DFT results

## cesium rubidium silver antimonide (Cs2RbAg3Sb2) in R-3m
r²SCAN results
formation energy: -0.4 eV/atom

## CoGa2O4 in Fd-3m, +2% uniaxial strain along [110]
GGA-PBEsol results
highest spin moment of any atom: 2.448 μ_B

## barium silver antimonide (Ba2AgSb) in Fm-3m, under biaxial strain of -1% in the (110) plane
GGA-PBE results
average volume per atom: 36 Å3/atom

## sphalerite zinc telluride
DFT-LDA results
energy relative to wurtzite: -5.84 meV per atom

## tantalum nitride (Ta3N4) in Pm-3m
r²SCAN results
computed energy band gap: 0.0 eV

## ordered Rb0.5Na0.5FeO2 in P2_1
r²SCAN results
largest local moment: 3.50 μ_B
magnetization: 0.00 T
energetic preference for ferromagnetism over the lowest-lying alternative ordering: -451 meV per magnetic atom

## GaP doped to 10^19.3 cm⁻³ with beryllium, grown at 1000 °C in 10^−1 bar of hydrogen with the anion chemical potential a fraction 0.5 of the way from the anion-poor to the anion-rich limit, and subsequently annealed at 475 °C
r²SCAN results
remark: in holes, at the solubility limit
log₁₀ of the upper limit on doping in cm⁻³: 20.29

## KNb3Sn2Bi2 intermetallic in Fmmm
r²SCAN results
formation energy: -0.2 eV/atom